Calculated properties

When Pt3Y2La2 [I213, No. 199] is calculated with DFT-r2SCAN, the field gradient Vzz (La) is -6.81 ×10²¹ V/m², the field gradient's asymmetry (La) is 0.00, the quadrupole coupling size (La) is 33.9 MHz, the highest NQR line (La) is 7.27 MHz, the field gradient Vzz (Y) is -0.45 ×10²¹ V/m² and the field gradient's asymmetry (Y) is 0.00.
We ran DFT-r2SCAN on Pu3CuNa4S8 [R-3m, No. 166] and found that its magnetic moment is 0.81 μB per atom.
When a native Sn interstitial in Sn2TiO4 [P42/mbc, No. 135] (growth conditions giving the lowest defect formation energy) is calculated with r²SCAN with HSE06 band edges (remark: further charges may be stable), the formation energy with Fermi level in mid gap is 2.81 eV.
When Au3AgLa2Ge4 [P-4m2, No. 115] is calculated with DFT-r2SCAN, the interband ε2 (0.5 eV) is 71, the interband ε2 (0.75 eV) is 41, the interband ε2 (1 eV) is 29, the interband ε2 (1.25 eV) is 19, the interband ε2 (1.5 eV) is 18 and the interband ε2 (2 eV) is 20.
When Ba5B3O9Cl [C2221, No. 20] is calculated with G0W0@r²SCAN (with r²SCAN's spin-orbit coupling added), the computed least direct gap by G0W0 with spin-orbit coupling is 6.34 eV and the computed excess of the least direct gap over the band gap by G0W0 with spin-orbit coupling is 0.13 eV.
When Tl2GeIBrCl2 [I4mm, No. 107] is calculated with r²SCAN+rVV10, the distance to the next valence band is 2.09 eV.
We ran r²SCAN+U on UBaKO4 [I4mm, No. 107] and found that its sizes of spin moments (with spin-orbit coupling, U) is 0.81 μB.
When C14 YMg2 [P63/mmc] is calculated with DFT-r2SCAN, the phonon energy below which half of the resistivity at 77 K lies is 11 meV.